Simulation summary

We ran r2SCAN+rVV10 on CsLi2Sb [Pmmn, No. 59] and found that its density is 3.56 g/cm³, its energy above competing phases is -25 meV/atom and its cohesive energy is 2.41 eV/atom.
We ran r2SCAN with HSE06 band edges on a vacant O site in wadeite (K2ZrSi3O9) (site 6h at 0.48 0.39 0.25) and found that its transition level above valence band (+2/0) is 3.06 eV, its transition level below conduction band (+2/0) is 3.62 eV, its transition level above valence band (0/-1) is 6.54 eV and its transition level below conduction band (0/-1) is 0.13 eV.
When WMo2Se6 [P3m1] is calculated with r2SCAN+SOC (remark: The undoped crystal's own electrons and holes change the coefficient by 10 μV/K or more up to 10¹⁸ per cm³ at 900 K, and the second set's often at heavier doping and lower temperature too. Those values hang on the gap, and on giving electrons and holes the same relaxation time. r2SCAN usually makes a gap too narrow. HSE06 gives these bands a gap of 1.30 eV), the undoped Seebeck coefficient (a, 600 K) is 39 μV/K and the undoped Seebeck coefficient (a, 900 K) is 23 μV/K.
We ran r2SCAN+rVV10 on the 119Sn Mössbauer resonance in Li2PbSnI6 [R3, No. 146] and found that its isomer shift against CaSnO3 or SnO2 (Sn) is 4.01 mm/s, its quadrupole splitting (Sn) is 0.01 mm/s, its field gradient Vzz (Sn) is -0.176 ×10²¹ V/m² and its field gradient's asymmetry (Sn) is 0.00.
We ran MACE-MPA-0 (machine-learned potential) on CoAuSn2 [P-3m1, No. 164] and found that its lowest optical phonon at the zone centre (negative if imaginary) is 86.52 cm⁻¹.
We ran r2SCAN on TmMoO4Br [P-1, No. 2] and found that its elastic constant (C11) is 104 GPa, its elastic constant (C12) is 26.9 GPa, its elastic constant (C13) is 39.9 GPa, its elastic constant (C22) is 140 GPa, its elastic constant (C23) is 26.7 GPa and its elastic constant (C33) is 123 GPa.
We ran r2SCAN+U on a CaCrTi(PO4)3(11-20) slab [R3c, No. 161] and found that its surface energy is 1.2 J/m2.
When O substituting for B in AlB2 [P6/mmm] (1 in 36) is calculated with LDA (remark: doubtful: it includes the strain energy of another functional's geometry), the substitution energy is -0.5 eV.
When TiW3Fe8 [P3m1, No. 156] is calculated with r2SCAN, the bulk modulus is 200 GPa.
When W3MoS8 [P-6m2, No. 187] is calculated with r2SCAN and r2SCAN+rVV10, the static dielectric constant is 11.
We ran r2SCAN+rVV10 with HSE06 band edges on a substitutional O impurity at the As site in CdIn4As4Se [R3m, No. 160] (site 3a at 0 0 0.05, in the growth that favours it most) and found that its formation energy with Fermi level in mid gap is 1.22 eV.
When Eu2CdTl [Fm-3m, No. 225] is calculated with r2SCAN, the colour CIELAB (L*) is 80, the colour CIELAB (a*) is -1, the colour CIELAB (b*) is -3 and the colour CIELAB (C*) is 4.
We ran r2SCAN on NiW3B4 [Cm, No. 8] (+5.4% shear strain between [100] and [010]) (remark: without LO-TO splitting) and found that its highest zone-center phonon frequency is 790 cm-1.
We ran r2SCAN+DMFT at 600 K with a fixed double counting, paramagnetic, with an assumed rate for phonons on YMnGa [Imma, No. 74] and found that its resistivity at 600 K by DMFT is 154 μΩ cm and its paramagnet's Seebeck coefficient at 600 K by DMFT is 3 μV/K.
We ran r2SCAN on Cd4ZnS5 [R3m, No. 160] (remark: signs depend on the cell's orientation) and found that its electrons' part of the Pockels coefficient (r33) is -2.61 pm/V, its electrons' part of the Pockels coefficient (r22) is 1.54 pm/V, its electrons' part of the Pockels coefficient (r51) is 1.02 pm/V and its electrons' part of the Pockels coefficient (r13) is 1.04 pm/V.
We ran r2SCAN+U+rVV10 on FeBr3 [R-3c, No. 167] and found that its volume is 25 Å³/atom.
We ran HSE06 on a statistically disordered mixed crystal of Y1.25Sc0.75O3 [Ia-3, No. 206] and found that its computed band gap with spin-orbit coupling is 5.78 eV and its computed least direct gap is 5.84 eV.
We ran r2SCAN on a Mn2Fe3Al(111) slab [Cmmm, No. 65] and found that its work function is 4.1 eV.
When a substitutional Hf impurity at the La site paired with a substitutional Si impurity at the La site in hexagonal La2O3 [P-3m1, No. 164] is calculated with r2SCAN (remark: the host may rearrange around Hf_La–Si_La(+4)), the metastable transition level above valence band (+4/+3) is -0.03 eV.
When antisite Ga on the Sb sublattice in GaSb-I is calculated with HSE06 (remark: Ga_Sb(-1) may not be converged), the net spin moment (charge -1) is 1 μB.
When In6B [P1, No. 1] is calculated with r2SCAN, the states at Fermi level is 0.21 per eV per atom.
When MnGa2F6 [C2/c] is calculated with r2SCAN+U (remark: elastically unstable), the elastic constant (C11) is 60.8 GPa, the elastic constant (C12) is 21.6 GPa, the elastic constant (C13) is 13.3 GPa, the elastic constant (C22) is 29.1 GPa, the elastic constant (C23) is 6.6 GPa and the elastic constant (C33) is 94.2 GPa.
When Mg3Au2In [P4/mmm, No. 123] is calculated with r2SCAN, the formation energy is -0.5 eV/atom.
We ran r2SCAN+rVV10 on amorphous (HfO2)0.65(ZrO2)0.35 (remark: a learned potential made the glass; this method failed its lab check; its conductivities tend to be low) and found that its Allen-Feldman thermal conductivity (600 K) is 1.03 W/(m K).